Simulation summary

Task: estimate the MACE-MPA-0 (machine-learned potential) result for Hf3NbC2N2 (No. 25).
Answer: frequency of the lowest Γ-point optical mode (negative values denote imaginary frequencies) 106.7 cm^-1

Q: What does rigid-ion Morse (force field) give for LiScSn2O6 (No. 146) (under uniaxial strain of -1.2% in the [0001] direction)?
A: The frequency of the lowest Γ-point optical mode (negative values denote imaginary frequencies) is 163.4 cm^-1.

Q: What does DFT (r2SCAN) give for Hf2PtAl3 (Cmmm)?
A: The frequency of the lowest Γ-point optical mode (negative values denote imaginary frequencies) is 86.67 cm^-1.

Q: What does hybrid DFT (HSE06) give for CaB2TiO6 (No. 167) (cell parameters taken from CaB2HfO6)?
A: The frequency of the lowest Γ-point optical mode (negative values denote imaginary frequencies) is 47.88 cm^-1.